Calculated properties

| Crystal | Theory | Remark | p-type Schottky barrier [eV] |
|---|---|---|---|
| crystalline Re3W in contact with a-HfO2, interfacial oxygen 4.5 nm⁻² | r²SCAN with HSE06 band edges | a learned potential made the glass; doubtful | 3.457 |
| crystalline AlNb in contact with a-ZrO2, interfacial oxygen 7 nm⁻² | r²SCAN with HSE06 band edges | a learned potential made the glass; doubtful | 4.085 |